r2SCAN with HSE06 band edges predicts that an O vacancy in Al₄SnO₇ (Pmn2₁, no. 31) (site 4b at 0.15 0.2 0.66, in the growth that favours it most) (remark: further charges may be stable) has an E_f(q = +2, EF = E_VBM) of -2.25 eV and an E_f(q = 0, EF = E_VBM) of 3.05 eV.
r2SCAN+rVV10 with HSE06 band edges gives a Te interstitial in CdTe (P6₄22, no. 181) (in the growth that favours it most) an E_f(q = +2, EF = E_VBM) of 0.93 eV, an E_f(q = +1, EF = E_VBM) of 1.21 eV and an E_f(q = 0, EF = E_VBM) of 1.11 eV.
r2SCAN with HSE06 band edges predicts that a Rh interstitial in ZnRh₂O₄ spinel (in the growth that favours it most) (remark: further charges may be stable) has an E_f(q = +3, EF = E_VBM) of 2.50 eV, an E_f(q = +2, EF = E_VBM) of 3.04 eV, an E_f(q = +1, EF = E_VBM) of 4.33 eV and an E_f(q = 0, EF = E_VBM) of 5.79 eV.
r2SCAN+rVV10 with HSE06 band edges gives Mg on the W site in 2H-WSe₂ (P6₃/mmc, no. 194) (in the growth that favours it most) (remark: further charges may be stable) an E_f(q = +2, EF = E_VBM) of 4.04 eV, an E_f(q = +1, EF = E_VBM) of 3.74 eV, an E_f(q = 0, EF = E_VBM) of 3.53 eV, an E_f(q = -1, EF = E_VBM) of 3.87 eV and an E_f(q = -2, EF = E_VBM) of 4.94 eV.
r2SCAN with HSE06 band edges predicts that a Sn antisite on the Ba site in Ruddlesden–Popper Ba₃Sn₂O₇ (site 4e at 0 0 0.19, in the growth that favours it most) (remark: further charges may be stable) has an E_f(q = +2, EF = E_VBM) of -2.27 eV and an E_f(q = 0, EF = E_VBM) of 1.76 eV.
r2SCAN with HSE06 band edges predicts that N on the Se site in Ca₅SeS₄ (C2/m, no. 12) (in the growth that favours it most) has an E_f(q = +1, EF = E_VBM) of 1.39 eV, an E_f(q = 0, EF = E_VBM) of 1.75 eV and an E_f(q = -1, EF = E_VBM) of 2.97 eV.
r2SCAN+rVV10 with HSE06 band edges predicts that Er on Sn's site in SrSn2Cl6·5H2O (C2/c) (in equilibrium with the phases into which the crystal would decompose) has an E_f(q = +1, EF = E_VBM) of -0.48 eV, an E_f(q = 0, EF = E_VBM) of 3.09 eV and an E_f(q = -1, EF = E_VBM) of 6.01 eV.
r2SCAN+rVV10 with HSE06 band edges gives Se on the Br site in CaBr₂·6H₂O (P321, no. 150) (in the growth that favours it most) an E_f(q = +1, EF = E_VBM) of -0.27 eV, an E_f(q = 0, EF = E_VBM) of 1.21 eV and an E_f(q = -1, EF = E_VBM) of 3.45 eV.
r2SCAN with HSE06 band edges gives a Zn vacancy in Cd₂ZnO₃ (Imm2, no. 44) (in the growth that favours it most) (remark: further charges may be stable) an E_f(q = +4, EF = E_VBM) of 3.91 eV, an E_f(q = +2, EF = E_VBM) of 3.39 eV, an E_f(q = +1, EF = E_VBM) of 4.02 eV, an E_f(q = 0, EF = E_VBM) of 4.27 eV and an E_f(q = -2, EF = E_VBM) of 6.67 eV.
r2SCAN with HSE06 band edges gives Tl on Pb's site in cerussite (PbCO3) (Pnma) (in the growth that favours it most) (remark: further charges may be stable) an E_f(q = -1, EF = E_VBM) of 2.16 eV.
r2SCAN with HSE06 band edges predicts that H in an interstitial position in KAuS₅ (Ibam, no. 72) (in the growth that favours it most) has an E_f(q = +1, EF = E_VBM) of 0.39 eV, an E_f(q = 0, EF = E_VBM) of 1.32 eV and an E_f(q = -1, EF = E_VBM) of 2.67 eV.
r2SCAN+rVV10 with HSE06 band edges gives Sb on the Te site in InGeTe₃ (R-3, no. 148) (in the growth that favours it most) an E_f(q = +1, EF = E_VBM) of 0.28 eV, an E_f(q = 0, EF = E_VBM) of 1.21 eV and an E_f(q = -1, EF = E_VBM) of 1.48 eV.
r2SCAN with HSE06 band edges predicts that Cl on the O site in Bi₂P₄O₁₃ (C2/c, no. 15) (site 8f at 0.11 0.49 0.39, in the growth that favours it most) (remark: further charges may be stable) has an E_f(q = +1, EF = E_VBM) of -1.88 eV, an E_f(q = 0, EF = E_VBM) of 2.73 eV and an E_f(q = -1, EF = E_VBM) of 5.59 eV.
r2SCAN+rVV10 with HSE06 band edges gives P on the Se site in beta-GaSe (in the growth that favours it most) an E_f(q = 0, EF = E_VBM) of 1.49 eV and an E_f(q = -1, EF = E_VBM) of 1.55 eV.
r2SCAN with HSE06 band edges predicts that P on the N site in alpha-Si₃N₄ (P31c, no. 159) (site 6c at 0.0 0.69 0.04, in the growth that favours it most) has an E_f(q = -2, EF = E_VBM) of 13.26 eV, an E_f(q = -3, EF = E_VBM) of 19.71 eV and an E_f(q = -4, EF = E_VBM) of 25.74 eV.
r2SCAN+rVV10 with HSE06 band edges predicts that Co on Mg's site in MgCdZn2Te4 (I-42m) (in the growth that favours it most) (remark: further charges may be stable) has an E_f(q = +2, EF = E_VBM) of 1.23 eV, an E_f(q = +1, EF = E_VBM) of 0.49 eV, an E_f(q = 0, EF = E_VBM) of 0.36 eV, an E_f(q = -1, EF = E_VBM) of 1.98 eV and an E_f(q = -2, EF = E_VBM) of 5.13 eV.
r2SCAN with HSE06 band edges gives Si on the Al site in BaAl₂O(BO₃)₂ (R32, no. 155) (in the growth that favours it most) an E_f(q = +1, EF = E_VBM) of -3.32 eV, an E_f(q = 0, EF = E_VBM) of 1.67 eV and an E_f(q = -1, EF = E_VBM) of 7.66 eV.
r2SCAN with HSE06 band edges gives a Sr antisite on the Cu site in SrCuAs (P6₃/mmc, no. 194) (in the growth that favours it most) an E_f(q = +1, EF = E_VBM) of 2.67 eV and an E_f(q = 0, EF = E_VBM) of 3.18 eV.
r2SCAN with HSE06 band edges gives a B interstitial in PbB₄O₇ (Pmn2₁, no. 31) (in the growth that favours it most) (remark: further charges may be stable) an E_f(q = +3, EF = E_VBM) of -5.23 eV, an E_f(q = +2, EF = E_VBM) of -1.65 eV and an E_f(q = +1, EF = E_VBM) of 2.61 eV.
r2SCAN with HSE06 band edges predicts that Sb on Te's site in γ-TeO2 (P212121) (in the growth that favours it most) has an E_f(q = +1, EF = E_VBM) of 0.50 eV, an E_f(q = 0, EF = E_VBM) of 1.45 eV and an E_f(q = -1, EF = E_VBM) of 2.64 eV.
r2SCAN with HSE06 band edges gives a F vacancy in AgSO₃F (P2₁, no. 4) (site 2a at 0.24 0.76 0.62, in the growth that favours it most) an E_f(q = +1, EF = E_VBM) of -0.27 eV, an E_f(q = 0, EF = E_VBM) of 0.89 eV and an E_f(q = -1, EF = E_VBM) of 2.92 eV.
r2SCAN with HSE06 band edges gives Cl on S's site in Y4N2S3 (Pnnm) (site 4g at 0.3 0.8 0, in the growth that favours it most) (remark: further charges may be stable) an E_f(q = +1, EF = E_VBM) of -1.72 eV.
r2SCAN with HSE06 band edges gives Al on the Mg site in Mg₂ZnSe₂S (Cmc2₁, no. 36) (in the growth that favours it most) an E_f(q = +1, EF = E_VBM) of -2.07 eV and an E_f(q = -1, EF = E_VBM) of 4.83 eV.
r2SCAN with HSE06 band edges gives N on the P site in NaP (P2₁2₁2₁, no. 19) (site 4a at 0.11 0.56 0.53, in the growth that favours it most) an E_f(q = +2, EF = E_VBM) of 1.82 eV, an E_f(q = +1, EF = E_VBM) of 1.68 eV, an E_f(q = 0, EF = E_VBM) of 1.83 eV, an E_f(q = -1, EF = E_VBM) of 3.18 eV and an E_f(q = -2, EF = E_VBM) of 4.78 eV.
r2SCAN+rVV10 with HSE06 band edges predicts that a Se interstitial in BiInSe₃ (R3m, no. 160) (in the growth that favours it most) (remark: further charges may be stable) has an E_f(q = 0, EF = E_VBM) of 1.64 eV and an E_f(q = -2, EF = E_VBM) of 4.02 eV.
r2SCAN with HSE06 band edges predicts that Si on the B site in PrBO₃ (Pnma, no. 62) (in the growth that favours it most) has an E_f(q = +1, EF = E_VBM) of -1.04 eV, an E_f(q = 0, EF = E_VBM) of 2.65 eV and an E_f(q = -1, EF = E_VBM) of 6.47 eV.
r2SCAN+rVV10 with HSE06 band edges gives a Hg vacancy in HgBeTe₂ (I-42d, no. 122) (in the growth that favours it most) an E_f(q = +4, EF = E_VBM) of 2.62 eV, an E_f(q = +3, EF = E_VBM) of 2.09 eV, an E_f(q = +2, EF = E_VBM) of 1.79 eV, an E_f(q = 0, EF = E_VBM) of 1.63 eV and an E_f(q = -2, EF = E_VBM) of 2.11 eV.
r2SCAN with HSE06 band edges gives a Li interstitial in β-Li₃PO₄ (in the growth that favours it most) (remark: further charges may be stable) an E_f(q = +1, EF = E_VBM) of -3.43 eV.
r2SCAN+rVV10 with HSE06 band edges predicts that Li on the Cd site in Mg₂Cd₃Se₅ (I-4m2, no. 119) (site 4e at 0 0 0.2, in the growth that favours it most) (remark: further charges may be stable) has an E_f(q = +1, EF = E_VBM) of 1.11 eV, an E_f(q = 0, EF = E_VBM) of 1.08 eV and an E_f(q = -1, EF = E_VBM) of 1.51 eV.
r2SCAN with HSE06 band edges predicts that Eu on the Li site in Li₄Ta₃NbO₁₂ (R3, no. 146) (site 3a at 0 0 0, in the growth that favours it most) (remark: further charges may be stable) has an E_f(q = +3, EF = E_VBM) of -6.54 eV, an E_f(q = +2, EF = E_VBM) of -5.79 eV and an E_f(q = +1, EF = E_VBM) of -2.45 eV.
r2SCAN with HSE06 band edges predicts that P on S's site in NaLuS2 (R-3m) (in the growth that favours it most) (remark: further charges may be stable) has an E_f(q = +3, EF = E_VBM) of 0.05 eV, an E_f(q = +2, EF = E_VBM) of 0.44 eV, an E_f(q = +1, EF = E_VBM) of 1.01 eV, an E_f(q = 0, EF = E_VBM) of 1.48 eV and an E_f(q = -1, EF = E_VBM) of 2.79 eV.
r2SCAN+rVV10 with HSE06 band edges predicts that interstitial Br in RbTi2Br9 (P2/c) (in equilibrium with the phases into which the crystal would decompose) has an E_f(q = +1, EF = E_VBM) of 0.86 eV, an E_f(q = 0, EF = E_VBM) of 2.62 eV and an E_f(q = -1, EF = E_VBM) of 4.62 eV.